{"compound": "CaRu2Sn2B", "space_group": "P4/mmm", "method": "DFT-r2SCAN", "enthalpy of formation [eV/atom]": -0.37}
{"compound": "melt-quenched amorphous In24.7Sn12.7O62.5", "method": "r2SCAN with HSE06's shift", "remark": "a learned potential made the glass", "refractive index at 633 nm": 2.111}
{"compound": "SmCuS2", "space_group": "P2_1/c", "system": "at 300 K", "method": "DFT-r2SCAN", "lattice thermal conductivity (κ_l) along [100] [W m⁻¹ K⁻¹]": 1.6, "lattice contribution to the b-axis thermal conductivity [W m⁻¹ K⁻¹]": 2.0, "κ_lat (c axis) [W m⁻¹ K⁻¹]": 1.7}
{"compound": "Ta3Co3C", "space_group": "Fd-3m", "method": "DFT-r2SCAN", "net magnetization [μB per atom]": 0.61}
{"compound": "Al3PAs2", "space_group": "P6_3mc", "system": "-1% uniaxial strain along [1-100]", "method": "DFT-r2SCAN", "calculated minimum vertical band gap [eV]": 2.376}
{"compound": "RhTe6I3", "space_group": "R-3c", "method": "r2SCAN+rVV10", "vibrational contribution to the free energy at 50 K [meV per atom]": 18, "vibrational contribution to the free energy at 100 K [meV per atom]": 9, "vibrational contribution to the free energy at 200 K [meV per atom]": -21, "vibrational contribution to the free energy at 298 K [meV per atom]": -64, "vibrational contribution to the free energy at 600 K [meV per atom]": -239, "vibrational contribution to the free energy at 1000 K [meV per atom]": -531}
{"compound": "PbCrF6", "space_group": "R-3m", "method": "rSCAN", "net magnetization [μB per atom]": 0.25}
{"compound": "Zn8Se7S", "space_group": "F-43m", "system": "substitutional Fe on the Zn site (Fe_Zn), site 16e at 0.62 0.62 0.62, in the growth that favours it most", "method": "r2SCAN with HSE06 band edges", "formation energy E_f of the defect with charge +1 for a Fermi level at the top of the valence band [eV]": -0.40, "formation energy E_f of the defect with charge 0 for a Fermi level at the top of the valence band [eV]": 0.31, "formation energy E_f of the defect with charge -1 for a Fermi level at the top of the valence band [eV]": 2.68}